First-principles data

Crystal	Space group	Theory	Unit cell volume [Å³]	Number of atoms in the cell
BiTe3Y4	Pmmm, No. 47	DFT-PBEsol	229.4	8